Computed values

1. LaV5O12 (R-3m): PBE+U cell volume (hexagonal axes, Z = 3) 700.9 Å³
2. Zn₄S₂SeTe (Pm, No. 6): r2SCAN meta-GGA conventional cell volume 180.1 Å³, number of formula units Z 1
3. CrB-type yttrium monosilicide: r2SCAN meta-GGA cell volume V (8 atoms) 173.8 Å³
4. BaSc₂F₈ (Amm2, No. 38): r2SCAN meta-GGA unit cell volume (22 atoms) 407.9 Å³, volume per atom 18.54 Å³
5. Ti₅CrSn₂O (Cm, No. 8): r2SCAN meta-GGA unit cell volume 277.6 Å³, number of atoms in the cell 18
6. Si5C3 (P-43m): DFT (PBE) volume of the unit cell (Z = 1) 101.9 Å³
7. Ta₈C₅ (R3̄m, No. 166): MACE-MPA-0 (machine-learned potential) volume of the unit cell (hexagonal axes) 506.8 Å³, number of formula units Z 3
8. Sc₂Au₂GeSi (Pm, No. 6): r2SCAN meta-GGA cell volume V (24 atoms) 475.4 Å³